Formula; Symmetry; Theory; Remark; Calculated band gap [eV]
Nd₂SmPa₃O₁₂; Fddd, no. 70; HSE; 4f levels left out; 4.41